First-principles data

## cubic ordered PtAl₀.₂₅Ga₀.₇₅Ge (P4̄3m)
r2SCAN+SOC results
unit cell volume (12 atoms): 210.7 Å³
volume per atom: 17.56 Å³